Q: What does r²SCAN+rVV10 give for a film of Ir(111) on PbF2(111) (remark: this method failed a lab check: a work of adhesion's change between two substrates)?
A: The interface separation energy is 0.86 J/m², the metal–substrate work of adhesion Wa (not exceeding 2σ_metal) is 0.86 J/m² and the contact angle θ is 135 degrees.

Q: What does r²SCAN+rVV10 give for Cmcm Gd3NbO7(111) on P-3m1 Cs2PtC2(10-10)?
A: The work of separation per unit area is 0.829 J/m², the shortest film–substrate distance is 2.65 Å and the interfacial dipole is 1.58 eV.

Q: What does r²SCAN+rVV10 give for a film of Pd(111) on ThO2(111) (remark: this method failed a lab check: a work of adhesion's change between two substrates)?
A: The interface separation energy is 1.28 J/m², the metal–substrate work of adhesion Wa (not exceeding 2σ_metal) is 1.28 J/m² and the contact angle θ is 109 degrees.

Q: What does r²SCAN+rVV10 give for the rock-salt PaN(110)/cubic InAs(110) interface (remark: this method failed a lab check: work of separation)?
A: The work of separation per unit area is 1.69 J/m².